{"compound": "F12K2Mn3Rb3", "space_group": "P2, No. 3", "method": "r²SCAN+U", "net magnetisation [μB per formula unit]": 4.0}
{"compound": "Al7MgRu4", "space_group": "C2, No. 5", "method": "DFT-r2SCAN", "net magnetisation [μB per formula unit]": 0.00}